{"formula": "B2 PdCu", "sg": "Pm-3m", "xc": "r2SCAN meta-GGA", "Drude plasma energy [eV]": 6.0, "rms Fermi velocity √⟨v_F²⟩ [×10⁶ m/s]": 0.53, "density of states at the Fermi level for both spins [per eV per atom]": 0.65, "λe-ph": 0.10, "transport electron-phonon coupling constant": 0.15, "energy below which phonons contribute 50% of the transport coupling constant λtr [meV]": 15}
{"formula": "ordered Mg₀.₅Cd₀.₅S", "sg": "P3m1", "case": "holes", "xc": "r²SCAN with spin–orbit coupling", "Seebeck coefficient (1e+18 cm⁻³ doping, 300 K) [uV/K]": 602, "Seebeck coefficient (1e+19 cm⁻³ doping, 300 K) [uV/K]": 406, "Seebeck coefficient (1e+20 cm⁻³ doping, 300 K) [uV/K]": 220, "Seebeck coefficient (1e+21 cm⁻³ doping, 300 K) [uV/K]": 70}
{"formula": "Eu3 Ga1 O6", "sg": "Cmc2₁", "case": "at 600 K", "xc": "r2SCAN meta-GGA", "phonon frequency below which 50% of the heat is carried for a grain size of 100 nm [1/cm]": 58, "phonon frequency below which 90% of the heat is carried for a grain size of 100 nm [1/cm]": 158}
{"formula": "Cd1 Ge1 S4 Tl2", "sg": "I4̄2m", "xc": "TM", "hole conductivity effective mass (directional harmonic mean) [mₑ]": 0.645}
{"formula": "Bi1 Br8 Cs1 Hg2", "sg": "P1̄", "xc": "r²SCAN+rVV10", "energy above the convex hull [meV/atom]": 49, "cohesive energy [eV/atom]": 2.26, "ρ [g/cm^3]": 5.39, "SOC-corrected formation energy [eV/atom]": -0.833}
{"formula": "CsTlSe", "sg": "P4/nmm", "xc": "PET-OMAD-S (machine-learned potential)", "lowest zone-center optical phonon frequency (negative if imaginary) [1/cm]": -28.77}
{"formula": "Ba1 Cr2 K2 O8", "sg": "R3̄m", "xc": "r²SCAN with spin–orbit coupling", "valence-band spin splitting [meV]": 0.00, "VB spin-splitting coefficient α [eV Å]": 0.00, "spin splitting of the conduction band [meV]": 0.00, "coefficient α of the linear-in-k spin splitting in the conduction band [eV Å]": 0.00}
{"formula": "ordered Ge₀.₂₅Si₀.₇₅", "sg": "P4̄m2", "case": "at 600 K", "xc": "r2SCAN meta-GGA", "lattice thermal conductivity [W/mK]": 38, "isotopically pure lattice thermal conductivity [W/mK]": 40, "lattice thermal conductivity including grain-boundary scattering (100 nm grains) [W/mK]": 14, "lattice component of thermal diffusivity [mm²/s]": 20, "isochoric heat capacity per unit volume [MJ/(m³ K)]": 1.90, "heat-capacity-weighted anharmonic linewidth-to-frequency ratio in percent": 0.79}
{"formula": "Ba3GeO", "sg": "Pnma", "case": "(100) surface, 3.8 Å film", "xc": "r2SCAN meta-GGA", "average nearest-neighbor distance [angstrom]": 2.722, "film thickness t from the outermost nuclear positions [angstrom]": 2.316, "min. internuclear distance [angstrom]": 2.518}
{"formula": "Ag2 Si2 Sr1", "sg": "P4/nmm", "xc": "r2SCAN meta-GGA", "density of states at the Fermi level [per eV per atom]": 0.36}
{"formula": "ML GaTe on a NiSi₂(111) electrode", "xc": "r²SCAN+rVV10", "unrelaxed work of separation W_sep [J m⁻²]": 0.295, "interlayer distance [angstrom]": 3.289, "contact work function [eV]": 4.787, "change in E_vac after adding the 2D layer [eV]": -0.343}
{"formula": "Na2SO3", "sg": "P-3", "xc": "derived from AMSET without the carriers' screening of phonons (r²SCAN's bands fitted to HSE06's, with spin-orbit coupling), and from the phonons' Boltzmann equation (r²SCAN)", "ZT_max (n-type, T = 600 K, κph scaled from 300 K)": 0.126}
{"formula": "Rh1 Sb1 Se1", "sg": "P2₁3", "xc": "HSE06 hybrid DFT", "net magnetization [μ_B/atom]": 0.00}
{"formula": "Ni1 Rh1 Ta4", "sg": "I422", "xc": "HSE06 hybrid DFT", "bulk modulus [GPa]": 239}
{"formula": "CaPtZnAl2", "sg": "I4mm", "xc": "r2SCAN meta-GGA", "bulk modulus [GPa]": 82}
{"formula": "Mg3MnSe4", "sg": "Pmn21", "case": "at 300 K", "xc": "r²SCAN+rVV10", "lattice thermal conductivity along the a axis [W/mK]": 12, "lattice thermal conductivity along the b axis [W/mK]": 12, "lattice thermal conductivity κl in the c direction [W/mK]": 14}
{"formula": "Ba1 P2 V2", "sg": "I4/mmm", "xc": "r2SCAN meta-GGA", "Drude plasma frequency [eV]": 1.00, "root-mean-square Fermi velocity [×10⁵ m/s]": 2.84, "interconnect figure of merit ρλ [×10⁻¹⁶ Ω m²]": 141, "smallest intraband plasma frequency [eV]": 0.95, "largest principal plasma frequency [eV]": 1.10, "ρλ product along the best axis [×10⁻¹⁶ Ω m²]": 118}
{"formula": "La2 Rh1 Y1", "sg": "Pnma", "xc": "r2SCAN meta-GGA", "saturation magnetization [T]": 0.051, "spin polarization of the density of states at the Fermi level [%]": 1}
{"formula": "CuPdSbS3", "sg": "P212121", "case": "interstitial Sb", "xc": "HSE06 hybrid DFT", "charge-state transition level (+1/-1) referenced to the VBM [eV]": 0.94, "charge-state transition level (+1/-1) under the CBM [eV]": 0.40}
{"formula": "L10 NiPd", "sg": "P4/mmm", "xc": "HSE06 hybrid DFT", "lowest zone-center optical phonon frequency (negative if imaginary) [1/cm]": 170.0}
{"formula": "NaLaAg2Cl6", "sg": "R3", "case": "at 6 GPa", "xc": "DD-RSH-CAM", "calculated bandgap energy [eV]": 5.74}
{"formula": "Ge6 V6 Y1", "sg": "P6/mmm", "xc": "r2SCAN meta-GGA", "shear modulus [GPa]": 110, "tensile modulus [GPa]": 268, "Poisson's ratio σ": 0.21, "ρ [g/cm^3]": 6.92, "K [GPa]": 156, "universal elastic anisotropy (AU)": 0.01}
{"formula": "Cu1 Ge1 Rh2", "sg": "Fm3̄m", "case": "(111)-oriented surface, a half layer of Ge termination above Rh", "xc": "r2SCAN meta-GGA", "outward shift δz of outer Ge atoms with respect to mid-slab [angstrom]": -0.26}
{"formula": "Na1 P1 Pt1 S4", "sg": "I4/mcm", "case": "at 1.5 GPa", "xc": "r2SCAN meta-GGA", "lowest zone-center optical phonon frequency (negative if imaginary) [1/cm]": 61.06, "mean electronic dielectric constant ε∞": 5.325, "directionally averaged long-wavelength refractive index": 2.308}